orthorhombic AlAs₂CaNa (Pmmm); PET-OMat-S (machine-learned potential) (remark: doubtful: it relaxed to a cell whose proportions differ from the given one's by over 8%); conventional cell volume 146.6 Å³; number of atoms in the cell 5
monoclinic C₄₀Si₃₉Ti (Cm); r²SCAN; conventional cell volume 1664 Å³; number of formula units Z 2
triclinic Au₆Cu₃Ga₂ (P-1); r²SCAN; conventional cell volume (Z = 1) 172.8 Å³; volume per atom 15.71 Å³
cubic Cr₂FeMo (Fm-3m); MACE-MPA-0 (machine-learned potential) (remark: not the ground state); conventional cell volume (Z = 4) 208.1 Å³; volume per atom 13.00 Å³
MnFeNiPt5 (Immm); PET-OMat-S (machine-learned potential); conventional cell volume (16 atoms) 231.3 Å³
orthorhombic Cl₄SSe₃Y₄ (Fmm2); HSE06+D3; conventional cell volume (48 atoms) 1377 Å³
tetragonal CuHfSi₂ (P4/nmm); MS-B86bl; conventional cell volume 119.9 Å³; number of atoms in the cell 8; volume per atom 14.99 Å³
Sb3InS3Se3 (R3m); LDA; conventional cell volume (hexagonal axes) 713.2 Å³; number of formula units Z 3
Rb2NaTa3O9 (P-3m1); HSE06; conventional cell volume (15 atoms) 191.7 Å³; volume per atom 12.78 Å³
rhombohedral Ag₂F₆RhTl (R3); r²SCAN; conventional cell volume (hexagonal axes, Z = 3) 447.6 Å³; volume per atom 14.92 Å³
Pb3SnS4 (C2/c); HSE06; conventional cell volume (32 atoms) 834.1 Å³
trigonal BiCu₃S₄Sn (P3m1); r2SCAN+rVV10; conventional cell volume 175.5 Å³; number of formula units Z 1
cubic BeCd₃Se₄ (P-43m); PBEsol; conventional cell volume 198.6 Å³; number of formula units Z 1
tetragonal ordered Ba₀.₅Sr₀.₅SnN₂ (I-4); PET-OMAD-S (machine-learned potential); conventional cell volume (16 atoms) 280.9 Å³
rhombohedral FeNi (R-3m); PBEsol; conventional cell volume (hexagonal axes, Z = 6) 129.8 Å³; volume per atom 10.82 Å³
monoclinic O₄Rb₄Ru (C2/m); MACE-MPA-0 (machine-learned potential); conventional cell volume 402.8 Å³; number of formula units Z 2
Ac5Ge8 (Ama2); HSE06; conventional cell volume 1444 Å³; number of formula units Z 4
hexagonal GaTe (P63/mmc); r2SCAN+D4; conventional cell volume (8 atoms) 245.3 Å³; volume per atom 30.66 Å³
monoclinic Au₂NiPdSn₆ (P2₁/c); r²SCAN; conventional cell volume (20 atoms) 438.9 Å³
Hf3ZrMn2GaSb2 (Amm2); HSE06 (remark: not the ground state); conventional cell volume 385.4 Å³; number of formula units Z 2
triclinic MoNb₂Ta₄ (P-1); r²SCAN; conventional cell volume (Z = 1) 123.5 Å³
monoclinic AgBiMg (C2/m); r2SCAN+SOC; conventional cell volume (Z = 4) 299.1 Å³; volume per atom 24.92 Å³
NaCl-type LaS; r2SCAN+D3(BJ); conventional cell volume (Z = 4) 200.6 Å³
rhombohedral ordered In₀.₇₅Ga₀.₂₅Te₀.₂₅Se₀.₇₅ (R3m); r2SCAN+D3(BJ); conventional cell volume (hexagonal axes) 712.7 Å³; number of atoms in the cell 24